| Compound | Symmetry | Case | Functional | Remark | Result |
|---|---|---|---|---|---|
| YSi3 (yttrium silicide) | I4/mmm, #139 | - | r2SCAN meta-GGA | - | hyperbolic bandwidth 0.00 eV; mean imaginary dielectric constant ε₂ due to interband transitions at wavelengths of 800 to 2500 nm 56 |
| Cs2OsP2 (cesium osmium phosphide) | Ibam, #72 | - | r2SCAN+rVV10 | - | principal EFG component Vzz at the Cs site -8.15 ×10²¹ V/m²; electric field gradient asymmetry η at the cesium nucleus 0.59; magnitude of CQ(Cs) 0.676 MHz; highest pure quadrupole resonance frequency of cesium 0.140 MHz; principal EFG component Vzz at the P site -3.65 ×10²¹ V/m²; electric field gradient asymmetry η at the phosphorus nucleus 0.60 |
| alpha-Ta3Ge | - | dilute Si dopant | r2SCAN meta-GGA | it replaces Ge; with a chemical potential of -1.24 eV for the replaced atom | enthalpy of dissolution of the solute from its elemental form -1.84 eV |
| NaLi2PuCl8 (sodium lithium plutonium chloride) | P-1, #2 | - | r2SCAN+rVV10 shifted to the HSE06 gap | - | 589 nm refractive index along an indicatrix axis inclined at 28° to b 1.66; refractive index at 32° from [001] at a wavelength of 589 nm 1.85; n(589 nm) at 42° from the a axis 1.97 |
| K8Pd3H8 | C2/m | - | r2SCAN shifted to the HSE06 gap | - | computed energy difference ΔE (absorption onset minus band gap) 0.01 eV; E_onset (direct absorption, α = 10/μm) 2.02 eV; direct contribution to the absorption coefficient at 589 nm 14 per μm; ideal solar conversion efficiency of a 0.5 micron thick PV cell without phonon-assisted absorption 31.1 % |
| Cu4Ge (copper germanide) | I4/m, #87 | - | r2SCAN meta-GGA | - | crystal density 8.92 g/cm^3; energy relative to competing phases 20 meV per atom; cohesive energy 3.87 eV/atom; N(EF) 0.25 per eV per atom |
| SiC | P6222, #180 | gap: HSE06, wavelength: 589, thickness: 500 | r2SCAN with independent particles and HSE06's gap, at 589 nm | - | refractive index at 589 nm (for photon energies below the direct gap) 3.18; refractive-index anisotropy Δn at 589 nm (when below the direct energy gap) 0.013 |
| K2NpS4 (potassium neptunium sulfide) | I4/mmm, #139 | - | r2SCAN+rVV10 | - | computed band gap 0.38 eV |
| TaMo3O8 (tantalum molybdenum oxide) | R-3, #148 | - | PBEsol+SOC | - | magnetic moment per atom 0.56 μB per atom |
| BaPtGe2Si | I4mm | - | r2SCAN meta-GGA | - | mean Bader atomic volume of barium 23.6 Å³; mean Bader atomic volume of platinum 24.5 Å³; mean Bader atomic volume of germanium 18.9 Å³; mean Bader atomic volume of silicon 18.9 Å³ |
| InAlO2 (indium aluminum oxide) | R-3m, #166 | - | r2SCAN+SOC | The undoped crystal's own electrons and holes change the coefficient by 10 μV/K or more up to 10¹⁸ per cm³ at 300 K, up to 10¹⁹ at 600 K and up to 10¹⁹ at 900 K, and the second set's often at heavier doping and lower temperature too. Those values hang on the gap, and on giving electrons and holes the same relaxation time. r2SCAN usually makes a gap too narrow. HSE06 gives these bands a gap of 0.38 eV | undoped Seebeck coefficient at 300 K in the density-of-states scattering model 452 μV/K; undoped Seebeck coefficient at 600 K in the density-of-states scattering model 263 μV/K; undoped Seebeck coefficient at 900 K in the density-of-states scattering model 190 μV/K |
| L12 ScIr3 | - | - | r2SCAN meta-GGA | - | modulus of rigidity (G) 121 GPa; E 316 GPa |
| SrPS4 | P-1, #2 | - | r2SCAN+rVV10 | without LO-TO splitting | highest optical phonon frequency at Γ 621 cm-1 |
| InGaAs2/amorphous Hf0.6B0.4O1.8 interface | - | - | r2SCAN meta-GGA | a learned potential made the glass; this method failed its lab check | density ρ of the insulating film 6.432 g/cm^3; ion-clamped dielectric constant of the insulator 3.334 |
| La-Ag-Zn compound La2Ag6Zn | P-3m1, #164 | - | r2SCAN meta-GGA | - | unscreened plasma frequency 4.21 eV; root-mean-square Fermi velocity 4.89 ×10⁵ m/s; electrical resistivity times electron MFP 14.7 ×10⁻¹⁶ Ω m²; lowest plasma frequency ωp 4.11 eV; maximum plasma energy ħω_p 4.41 eV; figure of merit ρλ along the optimal transport axis 13.7 ×10⁻¹⁶ Ω m² |
| La2TaVO8 (lanthanum tantalum vanadium oxide) | Cm, #8 | - | DD-r2SCANH with spin-orbit coupling | - | computed band gap 3.54 eV |
| Fr2RbAmCl6 (francium rubidium americium chloride) | Fm-3m, #225 | - | r2SCAN+rVV10 | - | size of the spin moment per americium atom with spin-orbit interaction included 5.52 μ_B; total spin moment M_spin with spin–orbit coupling (SOC) 5.83 μB per formula unit |
| Y3Co2Ge7 | Cmmm | - | r2SCAN meta-GGA | - | Y 4d PDOS at EF (states/eV/Y atom) 0.46; Co 3d PDOS at EF (states/eV/Co atom) 0.98; Ge 4s PDOS at EF (states/eV/Ge atom) 0.053; Ge 4p PDOS at EF (states/eV/Ge atom) 0.28 |
| V5Cr | Cmmm | neutral V-on-Cr antisite, 24-atom cell | DFT-LDA | - | density of states within about 0.4 eV of the Fermi energy 1.448 states/eV per atom |
| amorphous As28Ge8Se59S5 | - | - | r2SCAN+rVV10 | a learned potential made the glass; this method failed its lab check; its conductivities tend to be low | κ at 300 K in the Allen-Feldman model 0.146 W/m·K; 300 K thermal diffusivity 0.109 mm²/s |
| La5Ag2Si2 (lanthanum silver silicide) | Cmce, #64 | - | r2SCAN meta-GGA | - | La 5d PDOS at EF (states/eV/La atom) 1.33; La 4f PDOS at EF (states/eV/La atom) 0.10; Ag 4d PDOS at EF (states/eV/Ag atom) 0.061; Si 3p PDOS at EF (states/eV/Si atom) 0.26 |
| SrRhPdSnSb | P4/nmm, #129 | - | r2SCAN meta-GGA | - | formation energy -0.80 eV/atom |
| BaSr3Bi2O | I4mm | at 600 K | r2SCAN+rVV10 | - | Λ_median of heat-carrying phonons 12 nm; median group speed of heat-conducting phonon modes 1.7 km s⁻¹; median heat-carrier lifetime 6.3 ps |
| Ba3SrMo4O16 | P1 | electrons | r2SCAN+SOC | - | Seebeck coefficient at 900 K and a carrier concentration of 1e+18 cm⁻³ -799 μV/K; Seebeck coefficient at 900 K and a carrier concentration of 1e+19 cm⁻³ -601 μV/K; Seebeck coefficient at 900 K and a carrier concentration of 1e+20 cm⁻³ -403 μV/K; Seebeck coefficient at 900 K and a carrier concentration of 1e+21 cm⁻³ -211 μV/K |